Simulation summary

At the PET-OMat-S (machine-learned potential) level, cubic CaHF (P-43m, cubic) shows a unit-cell volume of 165.2 Å³ and a number of atoms in the cell of 12. At the HSE level, orthorhombic Ag₂POF₅ (Imm2, orthorhombic) shows a unit-cell volume (18 atoms) of 301.4 Å³. According to PET-OMat-S (machine-learned potential), orthorhombic Ca₂Cu₂AsSb (Pmma, orthorhombic) has a unit-cell volume of 263.1 Å³ and a number of atoms in the cell of 12. At the GGA-PBE level, triclinic Pb₅S₄Te (P-1, triclinic) shows a unit-cell volume of 287.0 Å³, a number of atoms in the cell of 10 and a volume per atom of 28.70 Å³. At the r2SCAN+U level, Co3Cr2F15 (C2/c) shows a unit-cell volume (Z = 4) of 945.6 Å³ and a volume per atom of 11.82 Å³. According to GGA-PBE, trigonal CsAu₃S₂ (P-3m1, trigonal) has a unit-cell volume (6 atoms) of 201.0 Å³. At the PET-OMat-S+D3(BJ) (machine-learned potential) level, tetragonal Na₃AsS₄ (P-42₁c, tetragonal) shows a unit-cell volume (Z = 2) of 334.6 Å³. According to GGA-PBEsol, Ba3GeO (Pnma) has a unit-cell volume (Z = 4) of 595.8 Å³ and a volume per atom of 29.79 Å³. At the r2SCAN+rVV10 level, Na3HBrCl (P21/m) shows a unit-cell volume (12 atoms) of 289.2 Å³. At the PBE+D3 level, zinc-blende CuCl shows a unit-cell volume (8 atoms) of 151.9 Å³. At the GGA-PBE level, rhombohedral SrPbF₄ (R-3m, rhombohedral) shows a unit-cell volume (hexagonal axes, Z = 3) of 312.2 Å³. At the PET-OMAD-S (machine-learned potential) level, CaO (P63/mmc) shows a unit-cell volume (Z = 2) of 53.91 Å³.